Calculated properties

Q: What does r²SCAN give for Cu3Au2Zn4 [C2/m]?
A: The ρλ along the worst axis is 9.51 ×10⁻¹⁶ Ω m².

Task: estimate the r²SCAN result for tetragonal Sc5Pd2Au [I4/mcm].
Answer: electron population outside the atomic regions per formula unit 0.25